formula & method & remark & dielectric constant (electronic part) & static permittivity ε$_s$ \\
\hline
74.1HfO$_2$·20.1ZrO$_2$·5.8Nb$_2$O$_5$ glass & r2SCAN+rVV10 & a learned potential made the glass & 4.61 & 21.6 \\
28.2B$_2$O$_3$·50SiO$_2$·21.8GeO$_2$ glass & r2SCAN+rVV10 & a learned potential made the glass; the cells have voids & 2.16 & 3.69 \\
Si$_{0.89}$Ca$_{0.11}$O$_{0.598}$N$_{0.861}$ glass & r2SCAN+rVV10 & a learned potential made the glass & 3.38 & 8.18 \\